Computed values

At the r2SCAN level, the complex formed by a B dopant on a Si site and a vanadium dopant on a Si site in 4H-SiC (No. 186) shows a complex binding energy ((B(Si)-V(Si))^0 from B(Si)^- + V(Si)^+, isolated defects minus complex) of 0.57 eV, a complex binding energy ((B(Si)-V(Si))^- from B(Si)^- + V(Si)^0, isolated defects minus complex) of 0.11 eV and a complex binding energy ((B(Si)-V(Si))^2- from B(Si)^- + V(Si)^-, isolated defects minus complex) of -0.37 eV.
According to r2SCAN, N on O's site next to Si on La's site in hexagonal La2O3 (P-3m1) (remark: N_O–Si_La(+5) may not be converged; N_O(+4) may not be converged) has a complex binding energy ((N(O)-Si(La))^5+ from N(O)^4+ + Si(La)^+, isolated defects minus complex) of 0.63 eV.
According to HSE06, the Al–Li complex (Al(Ga)–Li(i)) in wurtzite GaN has a complex binding energy (EF at the VBM, isolated defects minus complex) of 0.00 eV, a complex binding energy (EF at midgap, isolated defects minus complex) of 0.00 eV, a complex binding energy (EF at the CBM, isolated defects minus complex) of 0.00 eV and a complex binding energy (neutral pair from neutral constituents, isolated defects minus complex) of 0.00 eV.
At the PBE0 level, the La–Si complex (La(Hf)–Si(Hf)) in m-HfO2 (remark: some electrons of La_Hf–Si_Hf(-3) may be the host's own; some electrons of Si_Hf(-2) may be the host's own) shows a complex binding energy ((La(Hf)-Si(Hf))^3- from La(Hf)^- + Si(Hf)^2-, isolated defects minus complex) of 0.03 eV.
According to PBE0, the Hf–Hf complex (Hf(Al)–Hf(Al)) in alpha-Al2O3 (No. 167) has a complex binding energy ((Hf(Al)-Hf(Al))^2+ from Hf(Al)^+ + Hf(Al)^+, isolated defects minus complex) of -0.36 eV, a complex binding energy ((Hf(Al)-Hf(Al))^+ from Hf(Al)^0 + Hf(Al)^+, isolated defects minus complex) of 1.01 eV, a complex binding energy ((Hf(Al)-Hf(Al))^0 from Hf(Al)^0 + Hf(Al)^0, isolated defects minus complex) of 1.71 eV, a complex binding energy ((Hf(Al)-Hf(Al))^- from Hf(Al)^- + Hf(Al)^0, isolated defects minus complex) of 2.11 eV and a complex binding energy ((Hf(Al)-Hf(Al))^2- from Hf(Al)^- + Hf(Al)^-, isolated defects minus complex) of 1.80 eV.
According to HSE06, the vacancy–H complex (Vac(O)–H(i)) in m-ZrO2 has a complex binding energy ((Vac(O)-H(i))^3+ from Vac(O)^2+ + H(i)^+, isolated defects minus complex) of -0.18 eV, a complex binding energy ((Vac(O)-H(i))^- from Vac(O)^0 + H(i)^-, isolated defects minus complex) of 0.77 eV and a complex binding energy ((Vac(O)-H(i))^2- from Vac(O)^- + H(i)^-, isolated defects minus complex) of 0.67 eV.
According to HSE06, Hf on Y's site next to N on O's site in cubic Y2O3 (Ia-3) has a complex binding energy (EF at midgap, isolated defects minus complex) of 0.71 eV, a complex binding energy (EF at the CBM, isolated defects minus complex) of 0.25 eV and a complex binding energy (neutral pair from neutral constituents, isolated defects minus complex) of 3.46 eV.
At the r2SCAN level, a vacancy of N next to interstitial H in BN (F-43m) (remark: v_N–H_i can rearrange into a lower defect; v_N can rearrange into a lower defect) shows a complex binding energy ((Vac(N)-H(i))^+ from Vac(N)^+ + H(i)^0, isolated defects minus complex) of 4.05 eV and a complex binding energy ((Vac(N)-H(i))^0 from Vac(N)^+ + H(i)^-, isolated defects minus complex) of 4.59 eV.